Calculated properties

Compound  Symmetry  Functional  Remark  Result
LiCa2ICl3F  P-1  r²SCAN+rVV10  -  total spin moment 0.00 μB/formula unit
Mg2MnMoO6  P1  r²SCAN+U  -  total spin moment 5.0 μB/formula unit
AgMnTe2  Fd-3m  r²SCAN+rVV10  -  net magnetic moment 4.0 μB per formula unit
Ba2GaAl3S8  Pm  r²SCAN  -  magnetic moment 0.00 μB per formula unit
CrVO4  Pnma  r²SCAN+U  -  total magnetic moment 0.00 μB per formula unit
Co8Si  I4/mmm  r²SCAN  -  net magnetic moment 13.89 μB per formula unit
NaTlSb4  C2  r²SCAN+rVV10  -  net moment per formula unit 0.00 μB
KMnZrF7  C2/m  r²SCAN+U+rVV10  the magnetic order is undecided  net moment per formula unit 0.00 μB